Simulation summary

[r2SCAN] InIrB2O6(10-14) surface [R-3, No. 148], on: cation: adsorption energy of CO on a metal or metalloid ion = -3.14 eV, adsorption energy of H2O on a metal or metalloid ion = -1.86 eV, adsorption energy of CO on a metal or metalloid ion less that of H2O = -1.27 eV
[r2SCAN] PdY4C2 [Cmcm, No. 63]: nearest neighbours (Y–C) = 2.47 Å, nearest neighbours (Y–Pd) = 2.84 Å
[PBEsol] BaMgAgGa [R3m], at 1.5 GPa: volume = 26.3 Å³ per atom
[r2SCAN] Bi2Sr2S5 [C2/m, No. 12]: mean electronic relative permittivity = 8.267, long-wavelength refractive index (mean over directions) = 2.875